Formula & Symmetry & expt. & Method & Isochoric heat capacity (50 K) [J/(mol K)] & Isochoric heat capacity (100 K) [J/(mol K)] & Isochoric heat capacity (200 K) [J/(mol K)] & Isochoric heat capacity (298 K) [J/(mol K)] & Isochoric heat capacity (600 K) [J/(mol K)] & Isochoric heat capacity (1000 K) [J/(mol K)] \\
\hline
VO2 & Pbca & V2O4 (α, P21/c): heat capacity = 27.96 cal/(mol K) (298 K) & r²SCAN+U & 3.3 & 16.2 & 40.8 & 54.3 & 68.4 & 72.3 \\